{"formula": "yttrium tritelluride", "sg": "Cmcm", "xc": "rVV10", "a-axis lattice constant [Å]": 4.387, "lattice parameter b [Å]": 26.071, "cell length c [Å]": 4.389}
{"formula": "K₃CmSb₂O₆", "sg": "P3̄m1", "xc": "r²SCAN", "mh (∥ ab) [m_e]": 2.2, "hole effective mass along the c axis [m_e]": 47}
{"formula": "Ti2Pt3Al", "sg": "Cmmm", "xc": "r²SCAN", "density of states at the Fermi energy [per eV per atom]": 0.68}
{"formula": "LuP₂Ta", "sg": "P6₃/mmc", "xc": "mBEEF", "D(E) averaged from about 0.2 eV below to about 0.2 eV above EF [states/eV per atom]": 0.060}
{"formula": "GeO₄U", "sg": "I4₁/amd", "xc": "r2SCAN+U", "magnetic moment per atom [μB/atom]": 0.00}
{"formula": "Ag₂Al₂SeTe₃", "sg": "C2", "xc": "r²SCAN", "RMS displacement per Cartesian direction of Al atoms at 0 K [pm]": 5.4, "RMS displacement per Cartesian direction of Al atoms at 300 K [pm]": 11.6, "RMS displacement per Cartesian direction of Se atoms at 0 K [pm]": 4.6, "RMS displacement per Cartesian direction of Se atoms at 300 K [pm]": 12.2, "RMS displacement per Cartesian direction of Ag atoms at 0 K [pm]": 5.4, "RMS displacement per Cartesian direction of Ag atoms at 300 K [pm]": 17.3}
{"formula": "CrPd₂Pt₅", "sg": "I4/mmm", "xc": "r²SCAN", "logarithmic volume derivative of the magnetic moment": 0.76, "K [GPa]": 229}
{"formula": "BaO₁₁Sb₂Ta₂", "sg": "Cm", "case": "with the lattice vectors of SrTa₂Sb₂O₁₁", "xc": "HSE06", "calculated bandgap [eV]": 3.85}
{"formula": "ClSY", "sg": "Pmmn", "xc": "r2SCAN+rVV10", "mh* (∥ b) [m_e]": 0.25, "hole mass along the a-axis [m_e]": 1.2}
{"formula": "F₆KNaTi", "sg": "P312", "case": "neutral Cu interstitial (Cuᵢ), 27-atom simulation cell", "xc": "LAK", "total spin magnetic moment of the cell [μB]": 1, "maximum atom-resolved spin moment [μB]": 0.463}
{"formula": "Cr2MoSi", "sg": "Ama2", "xc": "MACE-MPA-0 (machine-learned potential)", "VRH shear modulus G [GPa]": 118.7, "VRH Young's modulus [GPa]": 305.8, "highest Γ-point phonon frequency of the simulation cell [cm-1]": 309.7, "ΔH_mix relative to Mo₃Si (Pm3̄n) and Cr₃Si (Pm3̄n) [meV atom⁻¹]": 74.55, "Poisson's ratio (Voigt–Reuss–Hill average)": 0.288, "longitudinal wave velocity of the polycrystalline aggregate [km s⁻¹]": 7.288}
{"formula": "palmierite-type barium orthovanadate", "case": "C atom occupying an O lattice site (C_O), on the 6c site with fractional coordinates (0, 0, 0.33)", "xc": "r2SCAN with HSE06 band edges", "(+/-) CTL above the VBM [eV]": 3.50, "(+/-) CTL below the CBM [eV]": 1.88, "(-/2-) CTL above the VBM [eV]": 3.94, "(-/2-) CTL below the CBM [eV]": 1.44}
{"formula": "Ge₃Y₄", "sg": "I4̄3d", "xc": "r²SCAN", "nearest-neighbour Y–Ge distance [Å]": 2.89}
{"formula": "Pt2NiGe", "sg": "Fmmm", "case": "electrons", "xc": "r2SCAN + spin-orbit coupling", "remark": "The undoped crystal's own electrons and holes change the coefficient by 10 μV/K or more up to 10²¹ per cm³ at 300 K, up to 10²¹ at 600 K and up to 10²¹ at 900 K, and the second set's often at heavier doping and lower temperature too. Those values, of which some even have their sign reversed, hang on the overlap, and on giving electrons and holes the same relaxation time. HSE06 gives these bands no gap", "thermoelectric power at 300 K and a carrier density of 1e+18 cm⁻³ [uV/K]": 24, "thermoelectric power at 300 K and a carrier density of 1e+19 cm⁻³ [uV/K]": 23, "thermoelectric power at 300 K and a carrier density of 1e+20 cm⁻³ [uV/K]": 18, "thermoelectric power at 300 K and a carrier density of 1e+21 cm⁻³ [uV/K]": -21}
{"formula": "Ba3SrRu2O9", "sg": "C2/c", "case": "(010) surface, ending in 2 Ba (out of Ba2Ru2) over 2 O, 2 O, 2 Ru (out of Ba2Ru2) and 4 O", "xc": "r²SCAN", "E_surf [J/m2]": 1.02}
{"formula": "Sb₃Sc₅", "sg": "Pnma", "xc": "r²SCAN", "modulus of elasticity in shear [GPa]": 44.4, "elastic modulus [GPa]": 112, "Poisson's ratio": 0.26, "calculated density [g/cm^3]": 5.26, "K [GPa]": 77.7, "universal anisotropy": 0.02}
{"formula": "InNb₆Ru", "sg": "Pm3̄", "xc": "r²SCAN", "number of 5p electrons per indium atom in filled states": 2.3, "mean energy of the filled indium 5p states measured from the Fermi level [eV]": -2.91}
{"formula": "CuP₂Zr", "sg": "P4/nmm", "xc": "r²SCAN", "volume per atom [Å^3/atom]": 15.1}
{"formula": "Ba₃Bi₄Sc₂", "sg": "C2/m", "xc": "r2SCAN+rVV10", "bulk modulus [GPa]": 27}
{"formula": "NScSnTi", "sg": "P6₃mc", "xc": "MACE-MPA-0 (machine-learned potential)", "bulk modulus [GPa]": 108}
{"formula": "cubic perovskite CsF₃Yb", "sg": "Pm3̄m", "xc": "r²SCAN", "bulk modulus [GPa]": 55}
{"formula": "RbCrF6", "sg": "R-3", "case": "-3.6% biaxial strain in the (0001) plane", "xc": "r²SCAN", "remark": "doubtful", "calculated bandgap [eV]": 0.48}
{"formula": "O₂₆S₄Te₄Tm₄", "sg": "P1̄", "xc": "r²SCAN", "bulk modulus [GPa]": 29}
{"formula": "IrLa₃Mg₃Pt₂", "sg": "P6̄2m", "xc": "r²SCAN", "density of states at the Fermi energy [per eV per atom]": 0.65}